{"formula": "double perovskite GeLa2MgO6", "xc": "hybrid DFT (HSE06)", "calculated direct band gap [eV]": 6.24, "calculated density [g/cm^3]": 6.69, "decomposition energy (negative if stable) [meV per atom]": 3}
{"formula": "rhombohedral In6MoO12", "sg": "R-3, #148", "xc": "PET-OMat-S (machine-learned potential)", "elastic modulus C44 [GPa]": 68.70, "VRH Poisson's ratio": 0.321, "polycrystalline longitudinal elastic wave velocity vl [km/s]": 5.811, "transverse acoustic velocity vT in polycrystalline form [km/s]": 2.982, "ΘD (elastic) [K]": 425.4}